Simulation summary

According to r2SCAN, Mg$_2$Rh$_2$Ge [P4/mbm] has an unscreened Drude plasma energy of 4.79 eV, a minimum unscreened ħω_p over polarizations of 3.82 eV, a lowest bulk plasmon energy of 14.24 eV, a solar absorptance α$_s$ (opaque) of 46 %, a T$_{lum}$ (film thickness 10 nm) of 29 % and a spectral width of the hyperbolic regime of 0.30 eV. According to r2SCAN, Y$_3$Mg$_4$Rh$_4$ [Immm] has an unscreened Drude plasma energy of 3.50 eV, a minimum unscreened ħω_p over polarizations of 3.13 eV, a lowest bulk plasmon energy of 8.75 eV, a plasmonic quality factor −ε$_1$/ε$_2$ at 633 nm of 0.41, a solar absorptance α$_s$ (opaque) of 36 % and a T$_{lum}$ (film thickness 10 nm) of 24 %. At the r2SCAN level, filled skutterudite GdFe$_4$P$_{12}$ shows an unscreened Drude plasma energy of 1.45 eV, a lowest bulk plasmon energy of 21.37 eV, a solar absorptance α$_s$ (opaque) of 57 %, a T$_{lum}$ (film thickness 10 nm) of 24 % and a mean imaginary part of the interband dielectric function from 800 to 2500 nm of 5.0. According to r2SCAN, Sc$_5$RuCu$_4$ [P4/mmm] has an unscreened Drude plasma energy of 5.00 eV, a lowest bulk plasmon energy of 12.84 eV, a plasmonic quality factor −ε$_1$/ε$_2$ at 633 nm of 0.10, a solar absorptance α$_s$ (opaque) of 42 %, a T$_{lum}$ (film thickness 10 nm) of 40 % and a spectral width of the hyperbolic regime of 0.00 eV. At the r2SCAN level, Li3Ni3Sn2 [R3m] shows an unscreened Drude plasma energy of 4.58 eV, a minimum unscreened ħω_p over polarizations of 3.37 eV, a lowest bulk plasmon energy of 14.09 eV, a plasmonic quality factor −ε$_1$/ε$_2$ at 633 nm of 0.66, a solar absorptance α$_s$ (opaque) of 37 % and a T$_{lum}$ (film thickness 10 nm) of 45 %. According to r2SCAN, CaPdAu$_3$ [Cmcm] has an unscreened Drude plasma energy of 4.26 eV, a minimum unscreened ħω_p over polarizations of 3.81 eV, a lowest bulk plasmon energy of 8.87 eV, a plasmonic quality factor −ε$_1$/ε$_2$ at 633 nm of 0.32, a solar absorptance α$_s$ (opaque) of 40 % and a T$_{lum}$ (film thickness 10 nm) of 31 %. According to r²SCAN+rVV10, BaCuSb$_2$ [Cmcm] has an unscreened Drude plasma energy of 4.80 eV, a minimum unscreened ħω_p over polarizations of 1.26 eV, a lowest bulk plasmon energy of 11.59 eV, a solar absorptance α$_s$ (opaque) of 47 %, a T$_{lum}$ (film thickness 10 nm) of 38 % and a spectral width of the hyperbolic regime of 0.77 eV. At the r2SCAN level, Y$_6$PN$_2$S$_3$ [C2/m] shows an unscreened Drude plasma energy of 3.36 eV, a minimum unscreened ħω_p over polarizations of 3.05 eV, a lowest bulk plasmon energy of 2.12 eV, a width of the transparent window on the high-energy side of the plasmon of 0.00 eV, a plasmonic quality factor −ε$_1$/ε$_2$ at 633 nm of 0.31 and a solar absorptance α$_s$ (opaque) of 54 %. At the r2SCAN level, Hf$_5$Ru$_4$Al [P4/mmm] shows an unscreened Drude plasma energy of 2.70 eV, a minimum unscreened ħω_p over polarizations of 2.38 eV, a lowest bulk plasmon energy of 15.50 eV, a solar absorptance α$_s$ (opaque) of 46 %, a T$_{lum}$ (film thickness 10 nm) of 19 % and a spectral width of the hyperbolic regime of 0.00 eV. At the r2SCAN level, Ti$_4$SnC$_2$Sb [P$\bar{6}$m2] shows an unscreened Drude plasma energy of 4.42 eV, a minimum unscreened ħω_p over polarizations of 2.53 eV, a lowest bulk plasmon energy of 16.48 eV, a solar absorptance α$_s$ (opaque) of 44 %, a T$_{lum}$ (film thickness 10 nm) of 29 % and a spectral width of the hyperbolic regime of 0.00 eV. At the r2SCAN level, Ti$_2$NbGe [P4/mmm] shows an unscreened Drude plasma energy of 4.30 eV, a minimum unscreened ħω_p over polarizations of 4.15 eV, a lowest bulk plasmon energy of 18.93 eV, a plasmonic quality factor −ε$_1$/ε$_2$ at 633 nm of 0.02, a solar absorptance α$_s$ (opaque) of 40 % and a T$_{lum}$ (film thickness 10 nm) of 18 %. According to r2SCAN, TiRhIr6 [Fm-3m] has an unscreened Drude plasma energy of 7.06 eV, a plasmonic quality factor −ε$_1$/ε$_2$ at 633 nm of 0.27, a solar absorptance α$_s$ (opaque) of 26 %, a T$_{lum}$ (film thickness 10 nm) of 9 % and a mean imaginary part of the interband dielectric function from 800 to 2500 nm of 70.